Computed values

Crystal  Space group  Functional  Quadrupole coupling size (Zn) [MHz]  Highest NQR line (Zn) [MHz]  Field gradient Vzz (N) [×10²¹ V/m²]  Field gradient's asymmetry (N)  Quadrupole coupling size (N) [MHz]  Highest NQR line (N) [MHz]
NV3Zn2  P4132  DFT (r2SCAN)  5.51  1.65  -0.45  0.00  0.220  0.165